Simulation summary

Task: estimate the r2SCAN result for Ca2AlGeAs [P2_1/m].
Answer: hole mass (along b) 0.11 m_e, hole mass (normal to the ab plane) 0.78 m_e and hole mass (along a) 2.4 m_e